First-principles data

We ran the study of adsorption in HSE06+D4 (starting from r2SCAN's structures) on a (10-10) slab of Cs2PtC2 [P-3m1] and found that its energy of adsorption of hydrogen from D4-corrected HSE06 is 0.44 eV.

When the (210) surface of NbCoB2 [Pnma] is calculated with the study of adsorption in HSE06+D4 (starting from r2SCAN's structures), the energy of adsorption of hydrogen from D4-corrected HSE06 is -1.06 eV, the energy of adsorption of nitrogen from D4-corrected HSE06 is -1.63 eV and the difference in adsorption energies ΔE_ads(H) − ΔE_ads(N) from D4-corrected HSE06 is 0.57 eV.